## rhombohedral Li1 S2 Y1 [R-3m]
r2SCAN meta-GGA results
bulk over shear modulus: 1.65
longitudinal sound speed: 5.33 km/s
transverse sound speed: 3.09 km/s
mean sound speed: 3.43 km/s
Debye temperature: 373 K
minimum lattice thermal conductivity: 0.86 W/(m K)

## monoclinic Ir2 Ni1 Se4 [C2/m]
r2SCAN meta-GGA results
density: 9.860 g/cm³
mean distance to the nearest neighbour: 2.490 Å
lattice constant a: 12.33 Å
lattice constant b: 3.736 Å
lattice constant c: 6.440 Å
β of the conventional cell: 120.5 °

## orthorhombic Nb1 Sn6 V2 [C222]
DFT (PBEsol) results
net magnetic moment: 0.1 μB per atom

## monoclinic Ag2 Hg1 S1 Sn1 Te3 [Cm], self-localized hole
r2SCAN+rVV10 results
remark: no self-trapped carrier was found
trapping energy: 0.00 eV

## tetragonal Al1 Ga2 Sb3 [I-4m2], magnesium substitutional on aluminum
r2SCAN+rVV10 with HSE06 band edges results
transition level above valence band (0/-1): 0.02 eV
transition level below conduction band (0/-1): 1.16 eV

## CrCl2 [Pnnm]
r2SCAN+U results
formation energy: -1.3 eV per atom
experimental value: formation enthalpy = -395 kJ/mol (standard enthalpy)

## orthorhombic ordered W0.625Mo0.375 [Pmm2], neutral vacancy on the molybdenum sublattice (next to 2 Mo and 6 W), 32-atom cell, W-rich
r2SCAN meta-GGA results
formation energy: 3.6 eV

## monoclinic Cd1 O5 P1 Tl1 [C2/c]
r2SCAN with spin–orbit coupling results
valence spin splitting: 0.00 meV
valence spin splitting coefficient α: 0.00 eV Å
conduction spin splitting: 0.00 meV
conduction spin splitting coefficient α: 0.00 eV Å

## monoclinic Li47 N1 O23 Tc1 [Pm]
PBE0 results
remark: the magnetic order is undecided
net magnetic moment: 0.1 μB per atom

## monoclinic Ge1 Rh2 Sb1 [P2_1/m]
r2SCAN meta-GGA results
elastic constant (C11): 296 GPa
elastic constant (C12): 124 GPa
elastic constant (C13): 118 GPa
elastic constant (C22): 229 GPa
elastic constant (C23): 119 GPa
elastic constant (C33): 215 GPa

## monoclinic Hf2 Se8 Sn1 Zr1 [P2/m], sulfur substitutional on selenium (site 2 of 4), 1 in 16
HSE06+D3(BJ) results
remark: doubtful: it includes the strain energy of another functional's geometry
substitution energy: -0.5 eV

## Fm-3m Al (111) deposited on Pmn2_1 AgCu2PS4 (010)
r2SCAN+rVV10 results
shortest distance across: 2.30 Å
interface dipole: -0.550 eV